Simulation summary

At the r2SCAN meta-GGA level, Mg$_3$Se$_2$S (space group Immm) (at a temperature of 300 K) shows a median phonon mean free path for heat conduction of 68 nm, a median group velocity of heat-carrying phonons of 3.4 km s⁻¹ and a median lifetime of the phonons responsible for heat conduction of 24 ps. According to r2SCAN meta-GGA, SrAlB$_3$O$_6$F$_2$ (space group P2$_1$/c) has a m*$_h$,b of 19 m₀ and a m$_h$ at 14° to the (100) plane normal of 30 m₀.